Simulation summary

According to r²SCAN, Sc₂Mg₂Rh (I4/mmm) has an electron-phonon resistivity at 300 K along the direction of highest conductivity of 15.11 μΩ·cm.
At the r²SCAN level, DyAlB₄ (P6/mmm) shows an electron-phonon resistivity at 300 K along the direction of highest conductivity of 10.54 μΩ·cm.
According to r²SCAN, Hf₂HgC (R-3m) has an electron-phonon resistivity at 300 K along the direction of highest conductivity of 19.19 μΩ·cm, a maximum-to-minimum directional resistivity ratio of 2.31, an electrical resistivity due to phonon scattering at 77 K, calculated with Ziman's formula and the r2SCAN functional of 4.24 μΩ·cm, a temperature coefficient of the phonon-limited resistivity at 300 K in r2SCAN of 0.379 % per K, a Drude relaxation time at 300 K (r2SCAN) of 11.3 fs and an unscreened plasma frequency ω_p from the r²SCAN functional of 4.28 eV.